Computed values

1. Pu2RuPb (No. 123): r2SCAN meta-GGA plutonium 6d occupation number per atom 2.3, occupied Pu 6d band centre relative to EF -2.26 eV, plutonium 5f occupation number per atom 5.3, occupied Pu 5f band centre relative to EF -1.29 eV, ruthenium 4d occupation number per atom 7.2, occupied Ru 4d band centre relative to EF -2.34 eV
2. C12H8Br2CoN4 (No. 2): r2SCAN+rVV10 hydrogen 1s occupation number per atom 0.6, occupied H 1s band centre relative to the VBM -6.62 eV, bromine 4p occupation number per atom 5.6, occupied Br 4p band centre relative to the VBM -2.02 eV